Computed values

crystal & symmetry & case & method & remark & result \\
\hline
PbCu2O2 & C2/c, #15 & temperature: 300 & r2SCAN+U & - & lattice thermal conductivity in its best direction at 300 K by the Boltzmann equation in r2SCAN+U 3.47 W/(m K); mean lattice thermal conductivity with one isotope of each element at 300 K by the Boltzmann equation in r2SCAN+U 2.85 W/(m K); share of the heat-carrying phonons' scattering that is by four-phonon collisions at 300 K by the Boltzmann equation in r2SCAN+U 20.6 %; free path beyond which half of the heat is carried at 300 K by the Boltzmann equation in r2SCAN+U 18.6 nm; lattice thermal conductivity along a at 300 K by the Boltzmann equation in r2SCAN+U 3.35 W/(m K); lattice thermal conductivity along b at 300 K by the Boltzmann equation in r2SCAN+U 2.48 W/(m K) \\
GaMoF6 & R-3, #148 & temperature: 300 & r2SCAN+U+rVV10 & without scattering by spins & lattice thermal conductivity in its best direction at 300 K by the Boltzmann equation in r2SCAN+U 14.95 W/(m K); mean lattice thermal conductivity with one isotope of each element at 300 K by the Boltzmann equation in r2SCAN+U 12.01 W/(m K); lattice thermal conductivity along a at 300 K by the Boltzmann equation in r2SCAN+U 10.43 W/(m K); lattice thermal conductivity along b at 300 K by the Boltzmann equation in r2SCAN+U 10.43 W/(m K); lattice thermal conductivity along c at 300 K by the Boltzmann equation in r2SCAN+U 14.95 W/(m K) \\
LiCuO2 & C2/m & temperature: 300 & r2SCAN+U & - & lattice thermal conductivity in its best direction at 300 K by the Boltzmann equation in r2SCAN+U 33.19 W/(m K); mean lattice thermal conductivity with one isotope of each element at 300 K by the Boltzmann equation in r2SCAN+U 15.71 W/(m K); share of the heat-carrying phonons' scattering that is by four-phonon collisions at 300 K by the Boltzmann equation in r2SCAN+U 15.1 %; free path beyond which half of the heat is carried at 300 K by the Boltzmann equation in r2SCAN+U 16.0 nm; lattice thermal conductivity along a at 300 K by the Boltzmann equation in r2SCAN+U 6.15 W/(m K); lattice thermal conductivity along b at 300 K by the Boltzmann equation in r2SCAN+U 33.19 W/(m K) \\